First-principles data

| crystal | space group | case | experiment | method | computed band-gap energy [eV] |
|---|---|---|---|---|---|
| B6As | Pmna | - | B6As (R-3m): band gap = 3.47 eV | HSE06 | 1.66 |
| AgBS2 | P2_1 | - | - | r2SCAN | 1.90 |
| TlCdCrBr6 | P312 | at the lattice parameters of TlCdCrCl6 | - | sX-LDA | 1.24 |
| Ga4P3Sb | P-43m | - | - | SOGGA11-X | 2.75 |
| Zn2SnAs3 | Cc | - | - | HSE06 | 0.00 |
| LaGdCu2O2S2 | P4mm | - | - | r2SCAN | 2.01 |
| Hf2RhCu3Al2 | P3m1 | - | - | BLYP | 0.00 |
| BeCd5Te6 | P3m1 | (11-20) in-plane biaxial strain of +2.4% | - | HSE06 | 1.39 |